DFT results

Crystal & Symmetry & Case & Method & Result \\
\hline
bismuth gold sulfide BiAuS$_{2}$ & No. 166 & - & HSE06 hybrid DFT & electronic permittivity 8.18; refractive index 2.86; birefringence 0.089; reflectance below the gap 0.232; electronic polarisability 18.9 Å³ per formula unit \\
H$_{5}$NCl$_{2}$ & No. 44 & under +3.6% shear between [010] and [001] & DFT-LDA & electron effective mass 0.44 m_e \\